{"compound": "tetragonal Sc5Sb4Te", "space_group": "No. 87", "method": "r²SCAN+rVV10", "ω_max [1/cm]": 239, "average phonon frequency ⟨ω⟩ [1/cm]": 151, "Debye temperature from the mean lattice vibrational frequency [K]": 291, "widest gap in the phonon density of states [1/cm]": 21, "energy of zero-point lattice vibrations [meV per atom]": 28.2, "cv at 298 K [J/g·K]": 0.283}
{"compound": "monoclinic ZnBa2O3", "space_group": "No. 15", "method": "r2SCAN", "ω_max [1/cm]": 613, "highest long-wavelength LO phonon frequency ωLO [1/cm]": 613, "average phonon frequency ⟨ω⟩ [1/cm]": 224, "Debye temperature from the mean lattice vibrational frequency [K]": 430, "widest gap in the phonon density of states [1/cm]": 71, "energy of zero-point lattice vibrations [meV per atom]": 41.7}
{"compound": "tetragonal GaAuSe2", "space_group": "No. 121", "method": "r²SCAN+rVV10", "ω_max [1/cm]": 263, "highest long-wavelength LO phonon frequency ωLO [1/cm]": 263, "average phonon frequency ⟨ω⟩ [1/cm]": 138, "Debye temperature from the mean lattice vibrational frequency [K]": 264, "widest gap in the phonon density of states [1/cm]": 36, "energy of zero-point lattice vibrations [meV per atom]": 25.6}
{"compound": "rhombohedral TiMg2Y3S8", "space_group": "No. 166", "method": "r2SCAN", "ω_max [1/cm]": 389, "highest long-wavelength LO phonon frequency ωLO [1/cm]": 389, "average phonon frequency ⟨ω⟩ [1/cm]": 212, "Debye temperature from the mean lattice vibrational frequency [K]": 407, "widest gap in the phonon density of states [1/cm]": 13, "energy of zero-point lattice vibrations [meV per atom]": 39.4}
{"compound": "pentlandite-type RuCo8S8", "method": "r2SCAN", "ω_max [1/cm]": 486, "average phonon frequency ⟨ω⟩ [1/cm]": 279, "Debye temperature from the mean lattice vibrational frequency [K]": 535, "widest gap in the phonon density of states [1/cm]": 36, "energy of zero-point lattice vibrations [meV per atom]": 51.9, "cv at 298 K [J/g·K]": 0.435}
{"compound": "Ga2GeO5", "space_group": "Cmcm", "method": "r2SCAN", "ω_max [1/cm]": 881, "average phonon frequency ⟨ω⟩ [1/cm]": 399, "Debye temperature from the mean lattice vibrational frequency [K]": 766, "widest gap in the phonon density of states [1/cm]": 0, "energy of zero-point lattice vibrations [meV per atom]": 74.3, "cv at 298 K [J/g·K]": 0.495}
{"compound": "TlGeS2", "space_group": "Pnma", "method": "r²SCAN+rVV10", "ω_max [1/cm]": 433, "highest long-wavelength LO phonon frequency ωLO [1/cm]": 433, "average phonon frequency ⟨ω⟩ [1/cm]": 166, "Debye temperature from the mean lattice vibrational frequency [K]": 318, "widest gap in the phonon density of states [1/cm]": 91, "energy of zero-point lattice vibrations [meV per atom]": 30.9}
{"compound": "orthorhombic dizinc stannate", "space_group": "No. 65", "method": "r2SCAN", "ω_max [1/cm]": 733, "highest long-wavelength LO phonon frequency ωLO [1/cm]": 733, "average phonon frequency ⟨ω⟩ [1/cm]": 340, "Debye temperature from the mean lattice vibrational frequency [K]": 652, "widest gap in the phonon density of states [1/cm]": 15, "energy of zero-point lattice vibrations [meV per atom]": 63.2}